{"compound": "Sm3MnAlS7", "space_group": "P63", "system": "(10-10) surface, ending in half a plane of Mn over 2 S", "method": "r2SCAN meta-GGA", "shift of the outer Mn atoms toward the vacuum, relative to the slab midplane [Å]": -0.37}
{"compound": "Heusler AlMnRh2", "system": "(110) surface, top layer AlMnRh2, then AlMnRh2", "method": "r2SCAN meta-GGA", "shift of the outer Rh atoms toward the vacuum, relative to the slab midplane [Å]": -0.10, "shift of the outer Mn atoms toward the vacuum, relative to the slab midplane [Å]": 0.11, "shift of the outer Al atoms toward the vacuum, relative to the slab midplane [Å]": -0.04}
{"compound": "Er2Mo2C3", "space_group": "C2/m", "system": "(31-1) surface, ending in Mo over Er2C3", "method": "r2SCAN meta-GGA", "shift of the outer Mo atoms toward the vacuum, relative to the slab midplane [Å]": -0.27}
{"compound": "Sc4TeS2", "space_group": "Cmcm", "system": "(001) surface, top layer a half-occupied layer of ScTe, then Sc", "method": "r2SCAN meta-GGA", "shift of the outer Sc atoms toward the vacuum, relative to the slab midplane [Å]": -0.18, "shift of the outer Te atoms toward the vacuum, relative to the slab midplane [Å]": -0.15}
{"compound": "CaNiGe2", "space_group": "Cmcm", "system": "(110) surface, ending in Ca over Ge", "method": "r2SCAN meta-GGA", "shift of the outer Ca atoms toward the vacuum, relative to the slab midplane [Å]": -0.22}
{"compound": "TmNiGa4", "space_group": "Cmcm", "system": "(100) surface, ending in TmNiGa4 over TmNiGa4", "method": "r2SCAN meta-GGA", "shift of the outer Tm atoms toward the vacuum, relative to the slab midplane [Å]": -0.06, "shift of the outer Ni atoms toward the vacuum, relative to the slab midplane [Å]": -0.08}
{"compound": "Ag2GeTeS2", "space_group": "Imm2", "system": "(010) surface, top layer Ag, then S", "method": "r²SCAN+rVV10", "shift of the outer Ag atoms toward the vacuum, relative to the slab midplane [Å]": -0.64}
{"compound": "LiK3P2O7", "space_group": "C2221", "system": "(110) surface, top layer O, then Li and O", "method": "r2SCAN meta-GGA", "shift of the outer O atoms toward the vacuum, relative to the slab midplane [Å]": -0.05}